Computed values

compound & symmetry & theory & formation energy relative to the convex hull [meV/atom] & cohesive energy (E$_{coh}$) [eV per atom] & theoretical density [g/cm3] & spin-orbit-corrected formation energy per atom [eV per atom] \\
\hline
barium neptunium oxide (Ba$_2$NpO$_5$) & C2/c & r2SCAN & 0.0 & 6.08 & 6.82 & -3.288 \\